First-principles data

crystal; space group; method; result
orthorhombic BaScZn₁₀; Pmmm, orthorhombic; r²SCAN; "⟨V_Bader⟩(Ba) 25.5 Å3; ⟨V_Bader⟩(Sc) 13.2 Å3; ⟨V_Bader⟩(Zn) 17.2 Å3"
orthorhombic Y₂Ni₃Al₅; Cmc2₁, orthorhombic; r²SCAN; "⟨V_Bader⟩(Y) 14.9 Å3; ⟨V_Bader⟩(Ni) 24.9 Å3; ⟨V_Bader⟩(Al) 12.0 Å3"
orthorhombic VFePd₄; Pmmm, orthorhombic; r²SCAN; "⟨V_Bader⟩(V) 10.1 Å3; ⟨V_Bader⟩(Fe) 11.0 Å3; ⟨V_Bader⟩(Pd) 16.2 Å3"
PdSeO4; C2/c; r²SCAN; "⟨V_Bader⟩(Pd) 18.9 Å3; ⟨V_Bader⟩(Se) 8.2 Å3; ⟨V_Bader⟩(O) 15.7 Å3"
MgCuAg14; Amm2; r²SCAN; "⟨V_Bader⟩(Mg) 6.1 Å3; ⟨V_Bader⟩(Cu) 15.5 Å3; ⟨V_Bader⟩(Ag) 17.9 Å3"
monoclinic C₈H₁₀I₂; C2/c, monoclinic; r2SCAN+rVV10; "⟨V_Bader⟩(C) 10.0 Å3; ⟨V_Bader⟩(H) 7.1 Å3; ⟨V_Bader⟩(I) 45.3 Å3"
C12H12N4O4Zn; P-1; r2SCAN+rVV10; "⟨V_Bader⟩(Zn) 10.2 Å3; ⟨V_Bader⟩(C) 10.1 Å3; ⟨V_Bader⟩(O) 15.8 Å3; ⟨V_Bader⟩(N) 13.0 Å3; ⟨V_Bader⟩(H) 6.3 Å3"
rhombohedral Mg₂Pt₃Al₂; R3̄m, rhombohedral; r²SCAN; "⟨V_Bader⟩(Mg) 6.1 Å3; ⟨V_Bader⟩(Pt) 30.0 Å3; ⟨V_Bader⟩(Al) 6.0 Å3"
cubic Cm; Fm3̄m, cubic; r²SCAN; Bader basin volume averaged over Cm sites 31.2 Å3
monoclinic CuRhS₂; P2₁/m, monoclinic; r²SCAN; "⟨V_Bader⟩(Cu) 18.8 Å3; ⟨V_Bader⟩(Rh) 14.0 Å3; ⟨V_Bader⟩(S) 19.7 Å3"
orthorhombic ScZrRu; Ima2, orthorhombic; r²SCAN; "⟨V_Bader⟩(Sc) 12.5 Å3; ⟨V_Bader⟩(Zr) 19.8 Å3; ⟨V_Bader⟩(Ru) 27.6 Å3"
triclinic C₁₁H₁₂ClN₃O; P1̄, triclinic; r2SCAN+rVV10; "⟨V_Bader⟩(C) 9.5 Å3; ⟨V_Bader⟩(H) 5.0 Å3; ⟨V_Bader⟩(O) 19.6 Å3; ⟨V_Bader⟩(N) 13.5 Å3; ⟨V_Bader⟩(Cl) 33.2 Å3"
triclinic Zr₁₃Fe₂; P1̄, triclinic; r²SCAN; "⟨V_Bader⟩(Zr) 21.5 Å3; ⟨V_Bader⟩(Fe) 22.1 Å3"
hexagonal Ti₃Mn₃GeSi₂; P6̄2m, hexagonal; r²SCAN; "⟨V_Bader⟩(Ti) 10.8 Å3; ⟨V_Bader⟩(Mn) 13.5 Å3; ⟨V_Bader⟩(Ge) 18.8 Å3; ⟨V_Bader⟩(Si) 20.2 Å3"
MgSc4Se5; I4/m; r²SCAN; "⟨V_Bader⟩(Mg) 5.8 Å3; ⟨V_Bader⟩(Sc) 11.7 Å3; ⟨V_Bader⟩(Se) 30.3 Å3"
orthorhombic VMnFe₁₄; Cmmm, orthorhombic; r²SCAN; "⟨V_Bader⟩(V) 10.5 Å3; ⟨V_Bader⟩(Mn) 11.7 Å3; ⟨V_Bader⟩(Fe) 12.1 Å3"